With PBEsol+DMFT at 600 K with a fixed double counting, paramagnetic, we obtain for MnNiAs in Pnma an energy gap from paramagnetic DMFT of 0.0 eV, a largest DMFT instantaneous on-site magnetic moment (z component) of 3.62 Bohr magnetons and a largest long-time local moment (z component, paramagnetic DMFT) of 3.45 Bohr magnetons.

Calculations on FeN in F-43m (double counting: fixed, bands: r2scan, kelvin: 600) with r²SCAN+DMFT at 600 K with a fixed double counting, paramagnetic yield an energy gap from paramagnetic DMFT of 0.0 eV, an effective mass enhancement from dynamical mean-field theory of 1.45, a DMFT electronic specific heat coefficient per formula unit of 4.3 mJ/(mol K²), a largest long-time local moment (z component, paramagnetic DMFT) of 0.32 Bohr magnetons and a largest DMFT instantaneous on-site magnetic moment (z component) of 1.80 Bohr magnetons.

Calculations on Co2 Cu1 In2 Ni1 Ti2 in P-4m2, No. 115 (double counting: fixed, bands: r2scan, kelvin: 600) with r²SCAN+DMFT at 600 K with a fixed double counting, paramagnetic yield an energy gap from paramagnetic DMFT of 0.0 eV, a largest long-time local moment (z component, paramagnetic DMFT) of 0.59 Bohr magnetons and a largest DMFT instantaneous on-site magnetic moment (z component) of 1.58 Bohr magnetons.

With PBEsol+DMFT at 600 K with a fixed double counting, paramagnetic, we obtain for Al7 Fe4 Nb1 in P4/mmm, No. 123 (double counting: fixed, bands: pbesol, kelvin: 600) an energy gap from paramagnetic DMFT of 0.0 eV, a largest long-time local moment (z component, paramagnetic DMFT) of 1.64 Bohr magnetons and a largest DMFT instantaneous on-site magnetic moment (z component) of 2.14 Bohr magnetons.